| Compound | Space group | Theory | net moment m per formula unit [μB] |
|---|---|---|---|
| NaRh6Si3B | P-6m2 | r²SCAN | 0.00 |
| TlS | I4/mcm, #140 | GGA-PBE | 0.00 |
| Mg₃MnO₄ | Pm3̄m, #221 | r2SCAN+U | 0.00 |
| YCrUO₆ | P3̄1c, #163 | r2SCAN+U | 0.00 |